First-principles data

crystal & space group & functional & remark & result \\
\hline
orthorhombic WTi2Si6 & C222 & r²SCAN & - & unit cell volume (Z = 2) 246.6 Å³ \\
W2MoS6 & P-6m2 & GFN1-xTB (tight binding) & doubtful: it relaxed to a cell whose proportions differ from the given one's by over 8% & unit-cell volume 158.4 Å³; number of formula units Z 1; volume per atom 17.60 Å³ \\
V2Ir3Al & P4/mmm & LAK & - & unit cell volume (6 atoms) 83.31 Å³; volume per atom 13.89 Å³ \\
tetragonal ReCs3F8 & I4/mmm & r²SCAN & - & volume of the unit cell (Z = 2) 491.0 Å³ \\
rhombohedral La4AsTe3 & R-3m & GGA-PBEsol & - & unit cell volume (hexagonal axes) 757.1 Å³; number of atoms in the cell 24 \\
tetragonal InNb2Ta2 & I4/mmm & r²SCAN & - & cell volume V (10 atoms) 186.6 Å³ \\
rhombohedral VZrC2 & R-3m & r²SCAN & - & cell volume V (hexagonal axes) 130.7 Å³; number of atoms in the cell 12 \\
HoTaO4 & C2/c & r²SCAN & - & volume of the unit cell (Z = 4) 289.9 Å³; volume per atom 12.08 Å³ \\